InNi₂La₂ in P4/mbm by r2SCAN -> ħω_ph at 50% of cumulative ρ(77 K) 7.8 meV
GaZn₄Rh₅ in P4/mmm by r2SCAN -> ħω_ph at 50% of cumulative ρ(77 K) 13 meV
GaPtTh in P6̄2m by PBEsol with spin–orbit coupling -> ħω_ph at 50% of cumulative ρ(77 K) 10 meV
Hf2TlC in P63/mmc by PBEsol with spin–orbit coupling -> ħω_ph at 50% of cumulative ρ(77 K) 12 meV